formula  space group  theory  plasma frequency ωp [eV]  rms electron group velocity at EF [×10⁵ m/s]  product of resistivity and mean free path [×10⁻¹⁶ Ω m²]  lowest free-carrier plasma energy [eV]  largest principal plasma frequency [eV]  ρλ product along the best axis [×10⁻¹⁶ Ω m²]
TbCrB4 (terbium chromium boride)  #55  DFT (r2SCAN)  0.83  2.54  189  0.69  0.93  158